DFT results

Compound, Space group, Method, Remark, Result
hexagonal NaSbTe2, P6_3mc, r²SCAN, -, volume of the conventional unit cell 254.1 Å³; number of atoms in the cell 8
cubic intermetallic Mo6AlSn, Pm-3, DFT-LDA, -, volume of the conventional unit cell (8 atoms) 122.0 Å³
ZnMnO2, C2/m, GGA-PBE, -, volume of the conventional unit cell (8 atoms) 85.12 Å³
cubic intermetallic ScZn4Al, F-43m, r²SCAN, -, volume of the conventional unit cell (Z = 4) 379.3 Å³
orthorhombic tantalum iron phosphide (TaFeP), Pnma, GGA-PBEsol, -, volume of the conventional unit cell 148.0 Å³; number of formula units Z 4; volume per atom 12.33 Å³
hexagonal zirconium gold mercury carbide (Zr4AuHgC2), P-6m2, r²SCAN, doubtful, volume of the conventional unit cell (8 atoms) 140.0 Å³; volume per atom 17.51 Å³
tetragonal HfTaCN, P4/mmm, r²SCAN, -, volume of the conventional unit cell 45.48 Å³; number of atoms in the cell 4
trigonal SnVS3Se, P3m1, DFT-LDA, -, volume of the conventional unit cell 117.3 Å³; number of formula units Z 1
tetragonal intermetallic CoNiAl2, I4/mmm, EAM (force field), -, volume of the conventional unit cell (Z = 4) 184.3 Å³
monoclinic indium mercury bismuth antimonide (InHgBi2Sb2), Pm, GGA-PBEsol, -, volume of the conventional unit cell 176.1 Å³; number of atoms in the cell 6
Y2PdAg, P4/mmm, GGA-PBEsol, -, volume of the conventional unit cell 87.48 Å³; number of formula units Z 1
orthorhombic Zr3Ti3MnCo2Pd3, Cmm2, r²SCAN, -, volume of the conventional unit cell 373.3 Å³; number of atoms in the cell 24